Simulation summary

Task: estimate the r2SCAN meta-GGA result for BaMg7Al5 (Imm2).
Answer: G 32.7 GPa, E 80.2 GPa, Poisson's ratio ν 0.22, density 2.59 g/cc, bulk modulus (K) 48.6 GPa and universal anisotropic index 0.08